DFT results

DFT-r2SCAN gives ThMnFe (Imma) a magnetic moment of 0.00 μB/formula unit.
r2SCAN+SOC predicts that WCr2PtN (P4/mmm) has a total spin moment of 0.00 μB per formula unit.
DFT-r2SCAN predicts that GdGa2 (P6/mmm) has a net magnetic moment per f.u. of 0.00 Bohr magnetons.
r2SCANh gives La3BiO6 (R-3) a magnetic moment of 0.00 μB/formula unit.
r2SCAN+rVV10 predicts that Ba7Cu2Bi (P4bm) (remark: the magnetic order is undecided) has a total spin moment per formula unit of 1.36 μB.
r2SCAN+D4 predicts that PH2Cl (P2_1) has a magnetic moment per formula unit of 0.00 μB.
DFT-HSE06 gives LiAgGaAlO4 (Pc) a magnetic moment per formula unit of 0.00 μB.
DFT-r2SCAN gives Fe4Ga2B (I4/mcm) a net magnetic moment per f.u. of 9.74 Bohr magnetons.